First-principles data

r²SCAN predicts that double perovskite EuO6SbSr2 has a bulk modulus of 138 GPa.
r²SCAN gives the Mn-Pt-Al compound MnPtAl (P6_3/mmc) a volume dependence of the magnetic moment, ∂ln m/∂ln V of 0.39 and a bulk modulus B of 151 GPa.
r²SCAN predicts that the Ba-Au-Zn-Ga compound Ba2Au3Zn4Ga (P-4m2) has a number of electrons in occupied 4s states per Ga atom of 1.7, a centroid of the occupied Ga 4s PDOS (EF = 0) of -5.93 eV, a number of electrons in occupied 4p states per Ga atom of 3.1 and a centroid of the occupied Ga 4p PDOS (EF = 0) of -2.42 eV.
HSE predicts that Ca2BiTaO6 (P21/m) has a computed electronic band gap of 2.72 eV.
r²SCAN predicts that PmHoO2Te (P21/m) has a principal EFG component Vzz at the Te site of 5.45 ×10²¹ V/m² and an EFG asymmetry (Te) of 0.63.
DFT-LDA predicts that GeInSbSe (P3m1) (on the lattice of GeGaSbSe) (remark: doubtful: it relaxed to a cell whose proportions differ from the given one's by over 8%) has a minimum optical phonon frequency ω_min at the Γ point (imaginary modes negative) of 42.82 cm^-1.
rigid-ion Morse (force field) predicts that SrZnO2 (Pnma) has a minimum optical phonon frequency ω_min at the Γ point (imaginary modes negative) of 32.52 cm^-1.
r²SCAN predicts that the Mn-Al compound Mn5Al (Cmmm) (remark: metallic, and in good metals electrons carry most of the heat) has a K/G of 1.72, a speed of sound (longitudinal) of 5.19 km/s, a transverse speed of sound of 2.97 km/s, an average sound velocity of 3.30 km/s, a T_Debye of 401 K and a theoretical minimum κL of 1.0 W/m·K.
r²SCAN gives Ba4Ta2O9 (barium tantalum oxide) (P6_3/m) a K/G of 2.37, a speed of sound (longitudinal) of 4.42 km/s, a transverse speed of sound of 2.30 km/s, an average sound velocity of 2.57 km/s, a T_Debye of 293 K and a theoretical minimum κL of 0.74 W/m·K.
r²SCAN gives AgCu2I4 (P-42m) a minimum optical phonon frequency ω_min at the Γ point (imaginary modes negative) of 42.17 cm^-1.
r²SCAN gives the Fe-Co compound Fe3Co5 (Im-3m) a lightness (L*) of 77, a CIELAB a* of 0.00, a CIELAB b* of 0.00 and a C* (CIELAB color) of 0.00.
r²SCAN+rVV10 shifted to the HSE06 gap predicts that AgCsS3Te (P2_1/c) has a n(0) of 2.34, a high-frequency dielectric constant of 5.48, a refractive index n (λ = 589 nm) of 2.50, a double refraction at long wavelengths of 0.269, a birefringence at 589 nm of 0.348 and a constringence of 9.8.